| Compound | Theory | Energy level above the valence-band maximum (VBM) [eV] | Hole capture barrier ΔE<sub>b</sub> [eV] | Base-10 logarithm of the hole capture coefficient [cm³/s] | PL energy [eV] |
|---|---|---|---|---|---|
| Si–Si in GaN | VASP (PBE+U) | 1.107 | 0.576 | -12.2 | 1.88 |